DFT results

Formula & Space group & Theory & Result \\
\hline
Ga4GeSe7 & Pc & r2SCAN+rVV10 & unit cell volume (24 atoms) 626.6 Å³ \\
Cu$_2$O & Fd$\bar{3}$m & DFT-r2SCAN & unit cell volume 587.3 Å³; number of formula units Z 8; volume per atom 24.47 Å³ \\